{"formula": "cubic lead scandium niobate", "sg": "Fm3̄m", "xc": "HSE06 hybrid DFT", "unit cell volume (Z = 4) [Å³]": 535.1}
{"formula": "ordered W₀.₅Mo₀.₅S₀.₅Se₁.₅", "sg": "P3m1", "xc": "rev-vdW-DF2", "unit cell volume (6 atoms) [Å³]": 120.7}
{"formula": "TaRhCoZn intermetallic", "sg": "F4̄3m", "xc": "DFT (PBEsol)", "unit cell volume (16 atoms) [Å³]": 216.3}
{"formula": "Sn6Se2TeS3", "sg": "C2", "xc": "DFT (PBEsol)", "unit cell volume (24 atoms) [Å³]": 616.9}